crystal & space group & theory & conventional cell volume (24 atoms) [Å³] & volume per atom [Å³] \\
\hline
Ag2CuAu9 & Cmmm, #65 & HISS & 410.3 & 17.10 \\